Simulation summary

Task: estimate the SevenNet-0 (machine-learned potential) result for orthorhombic Nb₂Ga₃ [Cmcm].
Answer: volume of the unit cell (Z = 4) 334.8 Å³

Q: What does GGA-PBE give for monoclinic zirconium(IV) nitride [C2/m]?
A: The volume of the unit cell (Z = 2) is 191.7 Å³.

Task: estimate the r²SCAN+rVV10 result for rhombohedral Na₃Sc₄NbO₆N₂ [R3̄m].
Answer: volume of the unit cell (hexagonal axes, Z = 3) 543.8 Å³

Task: estimate the r²SCANh result for trigonal Ge₂Te₃ [P3̄1m].
Answer: volume of the unit cell 306.7 Å³, number of formula units Z 2 and volume per atom 30.67 Å³

Q: What does SevenNet-0 (machine-learned potential) give for tetragonal Cr₂Rh₃Cu [P4/mmm]?
A: The volume of the unit cell (Z = 1) is 79.17 Å³.

Task: estimate the rVV10 result for 1T-titanium(IV) sulfide [P3̄m1].
Answer: volume of the unit cell 58.60 Å³, number of formula units Z 1 and volume per atom 19.53 Å³

Q: What does GGA-PBE give for tetragonal Pb₂ZrSnO₆ [P4/mmm]?
A: The volume of the unit cell is 143.7 Å³, the number of formula units Z is 1 and the volume per atom is 14.37 Å³.

Task: estimate the SevenNet-0 (machine-learned potential) result for tetragonal Ca₂CrO₂Cl₂ [I4/mmm] (remark: not the ground state).
Answer: volume of the unit cell (Z = 2) 243.5 Å³

Task: estimate the r²SCAN result for monoclinic Ca₂CrNbO₆ [P2₁/c].
Answer: volume of the unit cell (Z = 2) 229.0 Å³

Task: estimate the r²SCAN result for NaAuO2 [P21/c].
Answer: volume of the unit cell (16 atoms) 211.7 Å³

Q: What does r²SCAN+rVV10 give for monoclinic ordered BiI₁.₅Cl₁.₅ [C2/c]?
A: The volume of the unit cell is 1211 Å³ and the number of atoms in the cell is 32.

Task: estimate the rigid-ion Morse (force field) result for triclinic ordered Si₀.₃₇₅Ge₀.₆₂₅O₂ [P1].
Answer: volume of the unit cell (24 atoms) 316.3 Å³

Task: estimate the r²SCAN result for triclinic CaLaZnNbO₆ [P1].
Answer: volume of the unit cell 124.5 Å³ and number of formula units Z 1

Task: estimate the LDA result for ZrHfO4 [P21].
Answer: volume of the unit cell (12 atoms) 134.5 Å³

Task: estimate the r²SCAN result for PtNiGe [P4/nmm].
Answer: volume of the unit cell 81.53 Å³ and number of atoms in the cell 6

Task: estimate the HSE result for monoclinic KBr₂ [C2/m].
Answer: volume of the unit cell 508.8 Å³ and number of formula units Z 4